Within PET-MAD-S 1.6 (machine-learned potential), VNbWC3 (#107) is found to have a unit-cell volume of 123.5 Å³, a number of formula units Z of 2 and a volume per atom of 10.29 Å³.
Within r2SCAN+rVV10, scacchite (MnCl2) (R-3m) (remark: not the ground state) is found to have a unit-cell volume (hexagonal axes) of 203.4 Å³ and a number of formula units Z of 3.
Mg4Pt3AuAlGa (#1) was studied in PET-OMat-S (machine-learned potential), where its unit-cell volume equals 181.3 Å³, its number of formula units Z equals 1 and its volume per atom equals 18.13 Å³.
CuInCl4 (#10) was studied in PET-OMAD-S+D3(BJ) (machine-learned potential), where its unit-cell volume (Z = 1) equals 126.5 Å³ and its volume per atom equals 21.09 Å³.
CdZrO3 (#161) was studied in PBEsol, where its unit-cell volume (hexagonal axes, 30 atoms) equals 385.1 Å³.
Within HSE06, Li10Au3Zn4GaAl2As10 (#5) is found to have a unit-cell volume of 1061 Å³, a number of formula units Z of 2 and a volume per atom of 17.68 Å³.
La2Pd15Cd2 (#166) was studied in r2SCAN, where its unit-cell volume (hexagonal axes) equals 1001 Å³, its number of atoms in the cell equals 57 and its volume per atom equals 17.57 Å³.
Within PBE, V3WSi8 (#71) is found to have a unit-cell volume of 313.6 Å³ and a number of formula units Z of 2.
cubic CsSnBr3 (Pm-3m) was studied in MACE-MPA-0 (machine-learned potential), where its unit-cell volume (5 atoms) equals 203.8 Å³ and its volume per atom equals 40.76 Å³.
Within AM05, Cd4HgO5 (#87) is found to have a unit-cell volume of 267.2 Å³ and a number of formula units Z of 2.
Co2Ge (#62) was studied in SevenNet-l3i5 (machine-learned potential), where its unit-cell volume equals 139.2 Å³, its number of formula units Z equals 4 and its volume per atom equals 11.60 Å³.
Within LDA, ordered GeS0.5Se1.5 (#156) is found to have a unit-cell volume of 124.5 Å³ and a number of atoms in the cell of 6.
Within HSE06, skutterudite EuRu4Sb12 is found to have a unit-cell volume (Z = 2) of 800.4 Å³.
Within r2SCAN, NiSeS (P213) is found to have a unit-cell volume of 201.8 Å³, a number of atoms in the cell of 12 and a volume per atom of 16.82 Å³.
SnO2 (Fd-3m) was studied in SevenNet-l3i5 (machine-learned potential), where its unit-cell volume equals 715.4 Å³, its number of atoms in the cell equals 24 and its volume per atom equals 29.81 Å³.
Within PET-OMAD-S (machine-learned potential), cubic Laves phase SrAl2 is found to have a unit-cell volume (24 atoms) of 549.8 Å³ and a volume per atom of 22.91 Å³.
Within r2SCAN, NiPdTe (P4/nmm) is found to have a unit-cell volume (Z = 2) of 101.4 Å³.
Ru2Pt3Ag (#123) was studied in r2SCAN-L, where its unit-cell volume (6 atoms) equals 91.95 Å³.
NaAuI6 (#2) was studied in r2SCAN, where its unit-cell volume (8 atoms) equals 361.4 Å³.
Within PBEsol, Ga4Al3Sb3As4 (#44) is found to have a unit-cell volume (Z = 2) of 708.4 Å³.
Co4(HPO2Cl)(H2PO2)3Cl4·4H2O (#1) was studied in r2SCAN+U+rVV10, where its unit-cell volume equals 500.0 Å³ and its number of atoms in the cell equals 40.
Within PBE+D3, CuGaCl4 (#10) is found to have a unit-cell volume of 128.7 Å³ and a number of atoms in the cell of 6.
TiSn2S3Se3 (#146) was studied in r2SCAN+D3(BJ), where its unit-cell volume (hexagonal axes) equals 639.8 Å³ and its number of atoms in the cell equals 27.
AgOCN (#11) was studied in r2SCAN+rVV10, where its unit-cell volume (Z = 2) equals 112.0 Å³.